Calculated properties

Bi4GeS7 (#164) by HSE06+D3 → total magnetic moment per formula unit 0.00 μB
WTiInN2 (#156) by r²SCAN (remark: the magnetic order is undecided) → total magnetic moment per formula unit 0.00 μB
MnFeBO6C (#13) by r2SCAN+U → magnetic moment 0.00 μB/formula unit
YMg3Rh (Cmcm) by r²SCAN → magnetic moment per formula unit 0.00 μB
SrMn3HfN5 (P4/nmm) by r²SCAN → magnetic moment 0.1 μB/formula unit
Mn2Ti7Ag2O19 (#12) by r²SCAN (remark: another spin order may be lower) → magnetic moment 6.0 μB/formula unit
AgYTe2 (#113) by r²SCAN → total spin moment per formula unit 0.00 μB
Ga4Na3KTe6 (#12) by r2SCAN+rVV10 → net magnetic moment per f.u. 0.00 μ_B